Simulation summary

La3NiC4 in C2/m by r²SCAN => average Bader charge of La 1.43 e, average Bader charge of Ni -0.25 e, average Bader charge of C -1.01 e
beta-SrCN₂, electron transport by HSE06 with spin–orbit coupling => absolute Seebeck coefficient S(T = 300 K) at doping level N = 1e+18 cm⁻³ -425 μV/K, absolute Seebeck coefficient S(T = 300 K) at doping level N = 1e+19 cm⁻³ -232 μV/K, absolute Seebeck coefficient S(T = 300 K) at doping level N = 1e+20 cm⁻³ -79 μV/K
La₃Ag₂In₂ in C2/m, no. 12 by r²SCAN => V/N 29.6 Å^3/atom
Na₆GaF₁₂ in R3̄, no. 148 by r²SCAN => EFG tensor eigenvalue Vzz for Na 0.86 ×10²¹ V/m², Na quadrupolar asymmetry parameter ηQ 0.17, absolute value of the nuclear quadrupole coupling constant of sodium 2.17 MHz, max. NQR freq. (Na) 1.09 MHz, EFG tensor eigenvalue Vzz for Ga 2.19 ×10²¹ V/m², Ga quadrupolar asymmetry parameter ηQ 0.00
Pb₃CdSe₄ in R3̄m, no. 166 by r2SCAN+rVV10 => V/N 27.2 Å^3/atom
P21 HfZrO4(001) [ferroelectric hafnia (100)] on R3m Sb2TeSe2(0001) by r2SCAN+rVV10 with HSE06 band edges => valence band offset Ev(HfZrO₄) − Ev(Sb₂TeSe₂) -3.67 eV, conduction band offset Ec(HfZrO₄) − Ec(Sb₂TeSe₂) 1.55 eV
ZrV2O7 in Pa-3, (100) surface, ending in O over V by r²SCAN => displacement of surface oxygen atoms away from the middle of the slab -0.14 Å
melt-quenched amorphous SiN₀.₁₂₄ (mass density 2.512 g cm⁻³) by r2SCAN+rVV10 (remark: a learned potential made the glass) => cv (harmonic, 100 K) 0.279 kJ/(kg K), cv (harmonic, 150 K) 0.442 kJ/(kg K), cv (harmonic, 200 K) 0.567 kJ/(kg K), cv (harmonic, 250 K) 0.656 kJ/(kg K), cv (harmonic, 300 K) 0.719 kJ/(kg K), cv (harmonic, 400 K) 0.798 kJ/(kg K)
La₂MgGaS₅ in Cmc2₁, no. 36 by r²SCAN => Fermi-level density of states 0.20 per eV per atom
P2₁3 CoSi(110) grown on I4̄2d ZnSiAs₂(110) by r2SCAN+rVV10 => closest atomic contact across the interface 2.21 Å, interface dipole 0.578 eV
SbTe in R3̄m, no. 166 by HSE06 with spin-orbit coupling => HSE06+SOC band gap 0.00 eV, HSE06 topologically non-trivial gap 0.00 eV
CrTa₂O₅N in Cm, no. 8 by r2SCAN+U => formation enthalpy -2.61 eV/atom
Sr₄Ca₃Pt₂ in C2/m, no. 12 by r²SCAN => ΔE_hull 67 meV atom⁻¹, cohesive energy per atom 3.25 eV/atom, density 4.25 g/cm^3, ΔHf (incl. SOC) -0.465 eV/atom
(CoₓRh₁₋ₓ)₂MnGe (x = 0.25) in Fm3̄m, no. 225, statistically disordered mixed crystal by r²SCAN => average magnitude of the local Co spin moment (atomic spheres) 1.48 μ_B, average magnitude of the local Rh spin moment (atomic spheres) 0.42 μ_B, average magnitude of the local Mn spin moment (atomic spheres) 3.69 μ_B
YZrRu4 in F-43m by r²SCAN => real relative permittivity (n² − k²) at 633 nm -19, imaginary permittivity ε″ at 633 nm 57
ThI2Br2 in C2/m by r2SCAN+rVV10 => V/N 39.5 Å^3/atom
melt-quenched amorphous Si₂₄.₄La₁₁.₂Al₁.₉O₅₀.₆N₁₁.₉ by r2SCAN+rVV10 (remark: a learned potential made the glass; this method failed its lab check; its conductivities tend to be low) => diffuson thermal conductivity (Allen-Feldman) at 300 K 0.724 W/(m K), thermal diffusivity at 300 K 0.368 mm²/s
Cs₂PbSnTe₄ in P1̄, no. 2 by r2SCAN+rVV10 => shear elastic modulus 4 GPa, Young's modulus (Y) 12 GPa
Rb₃LiPu₂O₆ in C2/m, no. 12 by r2SCAN+U => rubidium 4p occupation number per atom 5.9, rubidium 4p band centre (filled states only, valence band top at zero) -11.27 eV, plutonium 6d occupation number per atom 1.5, plutonium 6d band centre (filled states only, valence band top at zero) -3.31 eV, plutonium 5f occupation number per atom 4.8, plutonium 5f band centre (filled states only, valence band top at zero) -1.43 eV
B2SeS in P-3m1 by r2SCAN+D4 => net magnetization 0.00 μB per atom
AgIn5S8 in F-43m, Pr on Ag's site, in the growth that favours it most by r2SCAN with HSE06 band edges (remark: further charges may be stable) => formation energy in the +2 charge state with the Fermi level at the valence band maximum -1.32 eV, formation energy in the +1 charge state with the Fermi level at the valence band maximum -0.41 eV, formation energy in the 0 charge state with the Fermi level at the valence band maximum 0.52 eV
V₂CSb in P6₃/mmc, no. 194 by LDA (remark: doubtful: it includes the strain energy of another functional's geometry) => formation enthalpy -0.36 eV/atom
CuAlTeS in Cc, no. 9, Al vacancy, in the growth that favours it most by r2SCAN with HSE06 band edges => formation energy in the -3 charge state with the Fermi level at the valence band maximum 5.33 eV
Bi₂Po₂S in R3̄m, no. 166 by r2SCAN+rVV10 => EFG tensor eigenvalue Vzz for Bi -0.92 ×10²¹ V/m², Bi quadrupolar asymmetry parameter ηQ 0.00, absolute value of the nuclear quadrupole coupling constant of bismuth 9.38 MHz, max. NQR freq. (Bi) 1.56 MHz, EFG tensor eigenvalue Vzz for Po 8.17 ×10²¹ V/m², Po quadrupolar asymmetry parameter ηQ 0.00
Cs₃RbH₄ in I4/mmm, no. 139 by r2SCAN+rVV10 => electron effective mass m* 0.52 m_e
Mg₂RhGe₂ in P4/mbm, no. 127 by r²SCAN => EFG tensor eigenvalue Vzz for Ge -8.08 ×10²¹ V/m², Ge quadrupolar asymmetry parameter ηQ 0.56, absolute value of the nuclear quadrupole coupling constant of germanium 38.3 MHz, max. NQR freq. (Ge) 6.22 MHz
PtCu₄Au₂ in I4/mmm, no. 139 by r²SCAN => platinum 5d occupation number per atom 9.2, centre of gravity of the occupied Pt 5d states with respect to the Fermi energy -3.31 eV, copper 3d occupation number per atom 9.8, centre of gravity of the occupied Cu 3d states with respect to the Fermi energy -2.34 eV, gold 5d occupation number per atom 9.7, centre of gravity of the occupied Au 5d states with respect to the Fermi energy -4.80 eV
MgCd2S3 in Imm2, S on Cd's site, in the growth that favours it most by r2SCAN with HSE06 band edges => formation energy (EF = Eg/2) 2.14 eV
amorphous Na2Si2O5, Sb on Si's site by HSE06 (remark: this method failed its lab check; a learned potential made the glass; HSE06 spreads holes too much in silica) => site-to-site standard deviation of the ε(+1/0) transition level relative to the valence band maximum 0.36 eV, site-to-site standard deviation of the ε(0/-1) transition level relative to the valence band maximum 0.36 eV, site-to-site standard deviation of the ε(+1/-1) transition level relative to the valence band maximum 0.29 eV
Hf₂ZrFe₂Pd₂As₄ in Pm, no. 6 by r²SCAN => hafnium 5d density of states at the Fermi energy per eV per hafnium atom 0.23, zirconium 4d density of states at the Fermi energy per eV per zirconium atom 0.31, iron 3d density of states at the Fermi energy per eV per iron atom 0.27, palladium 4d density of states at the Fermi energy per eV per palladium atom 0.083, arsenic 4s density of states at the Fermi energy per eV per arsenic atom 0.004, arsenic 4p density of states at the Fermi energy per eV per arsenic atom 0.066
Y₃ZnAl₃Si₂ in P6̄2m, no. 189 by r²SCAN => first-neighbor distance r(Zn–Al) 2.69 Å, first-neighbor distance r(Al–Si) 2.70 Å, first-neighbor distance r(Y–Zn) 2.82 Å
C₁₅H₂₁NO₂ in P1̄, no. 2 by r2SCAN+rVV10 => electron DOS mass mde 9.9 m_e, effective DOS Nc (T = 300 K) 7.8e+20 cm⁻³, energy separation between the two lowest conduction bands 0.01 eV, hole eff. mass 21 m_e, density-of-states mass md* for holes 13 m_e, effective density of states in the valence band at 300 K 1.2e+21 cm⁻³